| Formula | Space group | Method | Result |
|---|---|---|---|
| C12H8Br2GeN2 | C2/c | r2SCAN+rVV10 | Vzz(N) -4.12 ×10²¹ V/m²; quadrupole asymmetry parameter for nitrogen 0.24; size of the N NMR quadrupolar coupling CQ 2.04 MHz; highest N NQR frequency 1.65 MHz; Vzz(Ge) -12.3 ×10²¹ V/m²; quadrupole asymmetry parameter for germanium 0.45 |
| RaAg4S3 | Cmcm | r2SCAN | Vzz(Ra) 7.67 ×10²¹ V/m²; quadrupole asymmetry parameter for radium 0.15 |
| La2IrPd3Ga4 | P-4m2 | r2SCAN | Vzz(La) -1.94 ×10²¹ V/m²; quadrupole asymmetry parameter for lanthanum 0.90; size of the La NMR quadrupolar coupling CQ 9.68 MHz; highest La NQR frequency 1.89 MHz |
| parkerite-type Rh3Bi2S2 | - | r2SCAN | Vzz(S) -4.79 ×10²¹ V/m²; quadrupole asymmetry parameter for sulfur 0.85; size of the S NMR quadrupolar coupling CQ 8.03 MHz; highest S NQR frequency 4.47 MHz |